Computed values

TaNbC2 (space group P63/mmc)
functional: r2SCAN
pressure derivative of the highest zone-centre vibrational frequency: 2.91 cm⁻¹ per GPa
Grüneisen constant of the highest-wavenumber vibration at the Brillouin zone centre: 1.29
pressure coefficient of the highest-frequency Raman mode: 2.91 cm⁻¹ per GPa
lowest mode Grüneisen parameter among Γ-point phonons above 50 cm⁻¹: 1.29
B (hydrostatic compression): 323 GPa
maximum phonon frequency ω_max at the Gamma point (no NAC): 725 cm^-1